Computed values

Calculations on Rb2SnAs2 (space group Ibam) (bands: r2scan, direction: fastest, kelvin: 300, field: 100, length: 50) with Monte Carlo on r²SCAN's valleys yield an electron v_d (100 kV/cm) of 0.20 10⁷ cm/s, a mean electron energy ⟨E⟩ (F = 100 kV/cm) of 0.149 eV, an average electron transit velocity for the first 50 nm traveled in a 100 kV/cm field of 0.22 10⁷ cm/s and a longitudinal electron mobility (∥ E, Monte Carlo) of 130 cm² V⁻¹ s⁻¹.